First-principles data

## MnSrTeO6 in P312, trigonal
r2SCAN results
unit cell volume (Z = 1): 121.0 Å³

## Ni9Ca5 in R3m, rhombohedral
r2SCAN results
conventional cell volume (hexagonal axes): 674.9 Å³
number of atoms in the cell: 42

## CuAlGe2P4 in I-4
r2SCAN+rVV10 results
unit cell volume (16 atoms): 308.5 Å³

## K2Pb2S3 in R32
r2SCAN results
cell volume V (hexagonal axes): 739.6 Å³
number of formula units Z: 3

## Ga4N2PSb in Amm2, orthorhombic
r2SCAN results
unit cell volume (Z = 2): 275.4 Å³
volume per atom: 17.21 Å³

## CuZr2N3 in P2/c
r2SCAN results
unit cell volume: 155.5 Å³
number of atoms in the cell: 12

## Fe2VSi in F-43m, cubic
SevenNet-0 (machine-learned potential) results
unit cell volume (16 atoms): 183.5 Å³

## Ti2SnPb3O9 in P4/mmm, tetragonal
PBEsol results
unit cell volume (Z = 1): 188.5 Å³
volume per atom: 12.56 Å³

## Zn2PdSr2 in C2/m, monoclinic
r2SCAN results
volume of the conventional unit cell: 522.6 Å³
number of formula units Z: 4

## spinel zinc thiochromite in Fd-3m, cubic
optB86b-vdW results
volume of the unit cell (56 atoms): 983.9 Å³

## CdAg2GeS4 in Pmn21, orthorhombic
r2SCANh results
unit cell volume: 367.5 Å³
number of atoms in the cell: 16
volume per atom: 22.97 Å³

## C2H8N5O3P in P21/c
r2SCAN+rVV10 results
unit cell volume: 691.6 Å³
number of formula units Z: 4

## HgMg3Te4 in R3m, rhombohedral
MACE-MPA-0 (machine-learned potential) results
unit cell volume (hexagonal axes): 844.4 Å³
number of formula units Z: 3
volume per atom: 35.18 Å³

## Al2Cd2ZnSe6 in P1, triclinic
PBEsol results
unit cell volume (11 atoms): 283.0 Å³
volume per atom: 25.73 Å³

## CaMg2TeO6 in R3
r2SCAN+rVV10 results
conventional cell volume (hexagonal axes, Z = 3): 338.7 Å³

## L10 PtV
PBEsol results
unit cell volume (Z = 1): 27.48 Å³